Computed values

We ran r2SCAN on Zr2C in P42/mnm and found that its minimum zirconium–carbon bond distance d_min is 2.32 Å.
When AgIn5O8 in F-43m is calculated with r2SCAN, the perceptual lightness L* is 42, the CIELAB a* is 0.00, the CIELAB yellow-blue coordinate b* is -6 and the chroma in the CIE L*a*b* colour space is 6.
When ZrNbGa6 in P4/mmm is calculated with r2SCAN, the G is 94.6 GPa, the Young modulus is 225 GPa, the Poisson coefficient is 0.19, the density is 7.63 g/cm³, the bulk modulus (K) is 122 GPa and the universal anisotropy is 0.23.
We ran r2SCAN on TiVGe in P4/nmm and found that its theoretical energy gap is 0.00 eV.
When Mg2MnSc3S8 in C2/m is calculated with r2SCAN, the ΔE_f is -1.80 eV per atom.
When Zr5C4N in R-3m is calculated with r2SCAN, the density of states at the Fermi level is 0.16 per eV per atom.
We ran r2SCAN on rhabdophane-type YPO4 and found that its square root of the per-axis mean-square displacement (MSD) of Y at 298 K is 0.072 Å, its square root of the per-axis mean-square displacement (MSD) of P at 298 K is 0.073 Å and its square root of the per-axis mean-square displacement (MSD) of O at 298 K is 0.096 Å.
We ran r2SCAN on YAg2ScS4 in P2/m and found that its electron occupation of the 4d subshell per silver atom is 9.9, its centroid of the occupied Ag 4d PDOS (E_VBM = 0) is -2.96 eV, its electron occupation of the 4d subshell per yttrium atom is 1.8, its electron occupation of the 3d subshell per scandium atom is 1.6, its electron occupation of the 3p subshell per sulfur atom is 4.9 and its centroid of the occupied S 3p PDOS (E_VBM = 0) is -2.79 eV.